DFT results

| Crystal | Symmetry | Functional | Result |
|---|---|---|---|
| RbNaZn3O4 | Cm | DFT (r2SCAN) | cell volume 246.4 Å³; number of formula units Z 2; volume per atom 13.69 Å³ |
| KZn2BSe3Cl2 | R32 | DFT (PBEsol) | cell volume V (hexagonal axes, 27 atoms) 700.7 Å³; volume per atom 25.95 Å³ |